Calculated properties

Q: What does r2SCAN meta-GGA give for epsilon-tantalum(III) nitride (space group P-62m)?
A: The volume of the conventional unit cell is 68.15 Å³, the number of formula units Z is 3 and the volume per atom is 11.36 Å³.